We ran r²SCAN on the (110) surface of Zr2MoCu (space group P4/mmm) (4.7 Å film) and found that its density of states within about 0.2 eV of the Fermi level is 0.803 states/eV per atom.
We ran r²SCAN on SnCGeSi5 (space group Pmm2) and found that its density of states within about 0.2 eV of the Fermi level is 0.059 states/eV per atom.
When Ba2Sr2La2Cu6O13 (space group Fmm2) is calculated with r²SCAN, the energy of formation is -2.1 eV/atom.
We ran r²SCAN on La4Pt2In (space group Pbam) and found that its states at Fermi level with spin-orbit coupling is 0.65 per eV per atom.
We ran r2SCAN+rVV10 with HSE06 band edges on the orthorhombic SrN6(011)/cubic NbFeSb(110) interface and found that its valence offset (film less substrate) is -2.24 eV and its conduction offset (film less substrate) is 1.42 eV.
We ran r2SCAN+rVV10 with HSE06 band edges on Fd-3m TiW(111) [bcc (111)] on Fm-3m Na2Te(111) (remark: this method failed a lab check: a barrier's change between two metals on one substrate) and found that its electron barrier is 0.12 eV and its hole barrier is 2.60 eV.
When Mn3As (space group Cmcm) is calculated with r2SCAN+DMFT at 600 K with a fixed double counting, the resistivity's change with a tenth of the assumed scattering rate is 0.00 %, the paramagnet's power factor at 600 K by DMFT is 0.2 μW/(cm K²) and the paramagnet's electronic thermal conductivity at 600 K by DMFT is 6.6 W/(m K).
We ran r2SCAN+rVV10 on Pb2CuO2Cl2 (space group I4/mmm) and found that its mean electron mass is 1.30 m_e.
We ran r2SCAN+D4 on Al2PAs (space group R-3m) (remark: doubtful: it includes the strain energy of another functional's geometry) and found that its energy of formation is -0.3 eV/atom.
When monoclinic As2Te3 (biaxially strained by -2.4% in the (100) plane) is calculated with rev-vdW-DF2, the energy relative to the unstrained cell is 8.718 meV/atom and the mean in-plane stress, positive in tension is -2.057 GPa.
We ran r2SCAN + spin-orbit coupling on SrMnCoP2 (space group I-4m2) and found that its orbital moments (spins along c, Co) is 0.062 μB and its orbital moments (spins along a, Co) is 0.054 μB.
When KMo5O13 (space group P2_1) is calculated with r2SCAN+U, the elastic constant (C11) is 193 GPa, the elastic constant (C12) is 67.8 GPa, the elastic constant (C13) is 117 GPa, the elastic constant (C22) is 183 GPa, the elastic constant (C23) is 61.0 GPa and the elastic constant (C33) is 217 GPa.
We ran r2SCAN+rVV10 on the MoSeTe/ZnPS3 vdW heterojunction and found that its binding energy is 15.29 meV/Å², its spacing is 3.738 Å and its interface dipole is 0.048 eV.
When Zn incorporated on the In sublattice in InBr3 (space group R-3) (at the allowed chemical potentials that minimize its formation energy) is calculated with r2SCAN+rVV10 with HSE06 band edges, the formation energy with Fermi level at valence band top (charge +1) is 1.57 eV, the formation energy with Fermi level at valence band top (charge 0) is 2.26 eV and the formation energy with Fermi level at valence band top (charge -1) is 3.18 eV.
We ran HSE06 on a free-standing 2D crystal of PbSnSe2 (bilayer, one layer rotated by 180°, Pb directly above Se) and found that its density of states within about 0.2 eV of the Fermi level is 0.227 states/eV per atom.
When Sr2Te3O8 (space group C2/c) is calculated with r²SCAN, the volume is 22 Å³/atom.
When K3YU2O9 (space group P-3m1) is calculated with HSE06, the calculated least direct gap is 3.90 eV, the calculated band gap with spin-orbit coupling is 3.42 eV and the calculated least direct gap with spin-orbit coupling is 3.43 eV.
When CaZrGeO5 (space group P-1) is calculated with r²SCAN, the calculated least direct gap slope with log volume is -2.67 eV and the hydrostatic bulk modulus is 104 GPa.
When Ba2FeUO6 (space group Fm-3m) is calculated with r2SCAN+U, the mean phonon frequency (Ba) is 98 cm-1, the mean phonon frequency (Fe) is 239 cm-1, the mean phonon frequency (U) is 160 cm-1 and the mean phonon frequency (O) is 342 cm-1.
When MnHfF6 (space group C2/m) is calculated with r2SCAN+U+rVV10, the volume is 14 Å³/atom.
When Hf2CuSi4 (space group Cmcm) is calculated with r²SCAN, the calculated band gap with spin-orbit coupling is 0.00 eV.
We ran HISS on GaVO4 (space group I-4) and found that its calculated band gap is 5.8 eV.
When SrGeN2 (space group I-42d) is calculated with r2SCAN shifted to the HSE06 gap, the onset of direct absorption at 1 per μm is 3.99 eV, the calculated onset above band gap is 0.08 eV, the onset of direct absorption at 10 per μm is 5.02 eV, the direct absorption at 589 nm is 0.00 per μm and the efficiency of an ideal solar cell 0.5 μm thick by direct absorption is 0.0 %.
We ran r2SCAN+U on the Cu2Mo2O7 (001) surface (space group P-1) (on: cation) and found that its adsorption energy of CO on a metal or metalloid ion is -1.08 eV, its adsorption energy of H2O on a metal or metalloid ion is -0.57 eV and its adsorption energy of CO on a metal or metalloid ion less that of H2O is -0.51 eV.